## Pm6IO12 in R-3
r2SCAN meta-GGA results
convex hull distance ΔE_hull: 0.0 meV per atom
mass per unit volume: 6.85 g/cm^3
spin-orbit-corrected formation energy per atom: -3.024 eV per atom

## NdSbO4 in C2/c
HSE06 (on a learned potential's structures, which DFT didn't relax again where its forces were small, with any size correction from that potential's own relaxations, and in HSE06's lattice) results
copper interstitial migration energy along the most favorable pathway (HSE06): 0.5 eV